Calculated properties

1. RhTeCl (C2/m, No. 12): r2SCAN + SOC (remark: The undoped crystal's own electrons and holes change the coefficient by 10 μV/K or more up to 10¹⁸ per cm³ at 600 K and up to 10¹⁹ at 900 K, and the second set's often at heavier doping and lower temperature too. Those values, of which some even have their sign reversed, hang on the gap, and on giving electrons and holes the same relaxation time. r2SCAN usually makes a gap too narrow. HSE06 gives these bands a gap of 1.63 eV) intrinsic carrier density at 600 K 5.1e+16 cm⁻³, intrinsic carrier density at 900 K 1.9e+18 cm⁻³
2. rubidium metavanadate (Pbcm, No. 57): DFT-r2SCAN heat of formation -2.54 eV atom⁻¹
3. LaV0.5Cr0.5O3 (P21/c, No. 14), random mixed crystal: r2SCAN+U mean absolute spin magnetic moment within Cr atomic spheres 2.36 μ_B, mean absolute spin magnetic moment within V atomic spheres 1.45 μ_B
4. RhNi5Fe6 (Cmmm, No. 65): DFT-r2SCAN d ln M/d ln V 0.56, hydrostatic bulk modulus 194 GPa
5. C11H16Cl4 (P21): r2SCAN+rVV10 theoretical bandgap 3.70 eV
6. Mg7Sc3 (C2/m, No. 12): DFT-r2SCAN (ρλ)_max (worst transport axis) 22.2 ×10⁻¹⁶ Ω m²
7. In5FrS8 (C2/m, No. 12): r2SCAN + SOC SOC-induced valence-band spin splitting 0.00 meV, α (VB spin splitting) 0.00 eV Å, conduction band spin-splitting energy 0.00 meV, conduction-band spin-splitting coefficient α 0.00 eV Å
8. Nb2CS2/1L WSSe (Se side down): r2SCAN+rVV10 work of adhesion W_adh for rigid separation 0.376 J m-2, vertical distance between the monolayer and the surface 3.22 angstrom, contact work function 5.79 eV, vacuum level with the sheet relative to that without it 0.155 eV